Simulation summary

r2SCAN+rVV10 predicts that K2CaZr(C2O4)4·8H2O in I-4 has a zz component of the Ca electric-field-gradient tensor in its principal axis system of 0.76 ×10²¹ V/m², an EFG asymmetry (Ca) of 0.00, a Ca NQCC (absolute value) of 0.748 MHz, a frequency of the uppermost Ca NQR line of 0.160 MHz, a zz component of the Zr electric-field-gradient tensor in its principal axis system of -1.33 ×10²¹ V/m² and an EFG asymmetry (Zr) of 0.00.
r2SCAN gives LaMgNi2 in Pnma a zz component of the La electric-field-gradient tensor in its principal axis system of 4.70 ×10²¹ V/m², an EFG asymmetry (La) of 0.32, a La NQCC (absolute value) of 23.4 MHz, a frequency of the uppermost La NQR line of 4.97 MHz, a zz component of the Mg electric-field-gradient tensor in its principal axis system of -1.11 ×10²¹ V/m² and an EFG asymmetry (Mg) of 0.81.
r2SCAN gives Cs₂KGa₃F₁₂ in R3̄m, No. 166 a zz component of the Cs electric-field-gradient tensor in its principal axis system of -4.35 ×10²¹ V/m², an EFG asymmetry (Cs) of 0.00, a Cs NQCC (absolute value) of 0.361 MHz, a frequency of the uppermost Cs NQR line of 0.077 MHz, a zz component of the K electric-field-gradient tensor in its principal axis system of 1.79 ×10²¹ V/m² and an EFG asymmetry (K) of 0.00.
r2SCAN predicts that Hf₄Rh₅In in P4/mmm, No. 123 has a zz component of the In electric-field-gradient tensor in its principal axis system of -4.55 ×10²¹ V/m², an EFG asymmetry (In) of 0.00, an In NQCC (absolute value) of 85.0 MHz and a frequency of the uppermost In NQR line of 14.2 MHz.